Compound	Space group	Functional	Result
orthorhombic Si5CGe4	Imm2	PBEsol	cell volume V 373.3 Å³; number of atoms in the cell 20
cubic LiCu intermetallic	Fd-3m	r2SCAN	unit-cell volume 200.2 Å³; number of atoms in the cell 16
cubic BaRuGa3 intermetallic	Pm-3m	r2SCAN	volume of the unit cell (Z = 1) 113.0 Å³
rhombohedral lithium bismuth sulfide Li3BiS3	R-3	r2SCAN	cell volume V (hexagonal axes) 858.1 Å³; number of atoms in the cell 42